Calculated properties

Calculations on N substituting for O in double perovskite Sr2ZnWO6 [P21/c] (Wyck. 4e, frac. coords 0.27 0.72 0.03, defect's lowest-energy growth limit) with r²SCAN with HSE06 band edges (remark: The perfect crystal gains by a distortion that a defect or a carrier set off in another calculation, so it is probably unstable at 0 K, and these numbers are for the undistorted form) yield a formation energy E_f of the defect with charge +3 for a Fermi level at the top of the valence band of -1.78 eV, a formation energy E_f of the defect with charge +2 for a Fermi level at the top of the valence band of -0.71 eV, a formation energy E_f of the defect with charge 0 for a Fermi level at the top of the valence band of 2.74 eV and a formation energy E_f of the defect with charge -1 for a Fermi level at the top of the valence band of 4.34 eV.

Calculations on antisite Te on the Se sublattice in ordered CdTe0.25Se0.75 [P-43m] (growth conditions giving the lowest defect formation energy) with r²SCAN+rVV10 with HSE06 band edges yield a formation energy E_f of the defect with charge +2 for a Fermi level at the top of the valence band of 0.64 eV, a formation energy E_f of the defect with charge +1 for a Fermi level at the top of the valence band of 0.43 eV and a formation energy E_f of the defect with charge 0 for a Fermi level at the top of the valence band of 0.03 eV.